DFT results

* Co$_{2}$ZnGa (P4/mmm): DFT-r2SCAN mass per unit volume 8.91 g/cm3
* ZrVCu$_{2}$Sn$_{4}$ (P4mm), same cell size and shape as ZrVCu$_{2}$Ge$_{4}$: DFT-HSE06 calculated band-gap energy 0.00 eV
* MgSn(AsO4)2 (C2/m): DFT-r2SCAN conduction-band Fröhlich electron–phonon coupling constant 1.76, polaronic binding energy of a conduction electron 117 meV, polaron effective mass m*$_{p}$ (electron) 0.55 m0, hole polaron coupling constant (Froehlich alpha) 5.15, binding energy E$_{pol}$ of a hole polaron 363 meV, averaged LO-phonon energy E$_{LO}$ 65 meV
* Ti2WO6 (C2/m): r²SCAN+U and HSE06 highest polar LO phonon frequency 709 1/cm
* B-Ta2O5 (C2/c), Ga on Ta's site, in the growth that favours it most: r²SCAN with HSE06 band edges (remark: further charges may be stable) charge-state 0 formation energy (E$_{F}$ at the VB maximum) 4.01 eV, charge-state -1 formation energy (E$_{F}$ at the VB maximum) 4.86 eV, charge-state -2 formation energy (E$_{F}$ at the VB maximum) 6.09 eV
* AgCu$_{2}$NbSe$_{4}$ (P$\bar{4}$2m): DFT-r2SCAN (remark: signs depend on the cell's orientation) second-order non-linear optical coefficient d14 -7.96 pm/V
* SrMgRh$_{2}$Ge$_{2}$ (P4mm), Sn at the Ge position (site 1 of 2), on 1 of 8 sublattice sites: DFT-PBEsol density of electronic states g(E) within roughly 0.4 eV on either side of the Fermi level 0.408 states/eV per atom
* CuMn$_{2}$(PO$_{4}$)$_{3}$ (P$\bar{1}$): r²SCAN+U F$_{vib}$ including zero-point energy at 50 K 91 meV per atom, F$_{vib}$ including zero-point energy at 100 K 90 meV per atom, F$_{vib}$ including zero-point energy at 200 K 82 meV per atom, F$_{vib}$ including zero-point energy at 298 K 69 meV per atom, F$_{vib}$ including zero-point energy at 600 K -4 meV per atom, F$_{vib}$ including zero-point energy at 1000 K -152 meV per atom